DFT results

- CoAs₂O₆ (P3̄1m): HSE06 electronic permittivity 3.80, refractive index 1.95, birefringence 0.140, reflectance below the gap 0.104, electronic polarisability 10.3 Å³ per formula unit
- Ca₂ZnN₂ (110)/monoclinic BiVO₄ (110) heterojunction: r2SCAN+rVV10 with HSE06 band edges valence offset (film less substrate) 1.98 eV
- CrSn(BO3)2 (P-1): HSE06 calculated band gap 2.8 eV
- BaIrSO (P2₁/m): LAK (remark: doubtful: it includes the strain energy of another functional's geometry) energy of mixing from BaIrO2 and BaIrS2 in the Cmcm structure 59.88 meV/atom
- uranium platinum silicide (UPt₂Si₂) (P4/nmm): r2SCAN nearest neighbours (Pt–Si) 2.39 Å, nearest neighbours (U–Si) 3.19 Å
- Ag₂ZnSiO₄ (Pc): r2SCAN hole mass (at 17° from c) 2.4 m_e, hole mass (at 17° from the normal to the bc plane) 8.6 m_e, hole mass (along b) 13 m_e
- Ca-Rh-In compound CaRhIn (Pnma), (100)-oriented surface, Ca termination above In: r2SCAN surface energy 1.0 J/m²
- platinum silicide (PtSi₄) (Ccce): PBEsol volume 15 Å³ per atom
- zinc-blende ZnSe (F-43m): r2SCAN (remark: signs depend on the cell's orientation) ions' part of the Pockels coefficient (r41) -0.22 pm/V
- scandium nickel arsenide (Sc₅Ni₂As) (I4/mcm): r2SCAN electrons outside the atoms per formula unit 0.21
- LiScO2 (I41/amd), interstitial O, in the growth that favours it most: r2SCAN with HSE06 band edges formation energy with Fermi level in mid gap 2.50 eV
- Fr3FeH6 (Fm-3m): r2SCAN nearest neighbours (Fe–H) 1.62 Å, nearest neighbours (Fr–H) 2.98 Å
- lead zirconium oxide (PbZrO₃) (P2₁/c), free carriers (electrons): r2SCAN with spin–orbit coupling Seebeck coefficient at 900 K (doping 1e+18 per cm³) -752 μV/K, Seebeck coefficient at 900 K (doping 1e+19 per cm³) -553 μV/K, Seebeck coefficient at 900 K (doping 1e+20 per cm³) -356 μV/K, Seebeck coefficient at 900 K (doping 1e+21 per cm³) -162 μV/K
- Ta-W compound TaW₃ (P4/nmm): r2SCAN+rVV10+SOC volume 16 Å³ per atom
- strontium vanadium oxide (Sr₁₆V₁₂O₃₉) (P1): r2SCAN+U bulk over shear modulus 1.66, longitudinal sound speed 7.12 km/s, transverse sound speed 4.12 km/s, mean sound speed 4.57 km/s, Debye temperature 587 K, minimum lattice thermal conductivity 1.6 W/(m K)
- hexagonal U₂N₃: r2SCAN interband ε2 (0.5 eV) 35, interband ε2 (0.75 eV) 22, interband ε2 (1 eV) 12, interband ε2 (1.25 eV) 9.3, interband ε2 (1.5 eV) 7.9, interband ε2 (2 eV) 3.9